Computed values

Within DFT-r2SCAN, Co1 Ge1 H1 Sc1 [P4/nmm] is found to have a total moment μ_tot of 0.00 μB per formula unit.
Within DFT (LDA), Fe1 In1 Ir2 [Fm-3m] (remark: another spin order may be lower) is found to have a total moment μ_tot of 4.23 μB per formula unit.